| Formula | Space group | Functional | Result |
|---|---|---|---|
| SnBr2 | Pnma | optB86b-vdW | unit cell volume 369.1 Å³; number of atoms in the cell 12; volume per atom 30.76 Å³ |
| As3Mg4Rb | P4/mmm | SevenNet-0 (machine-learned potential) | unit-cell volume 212.7 Å³; number of formula units Z 1 |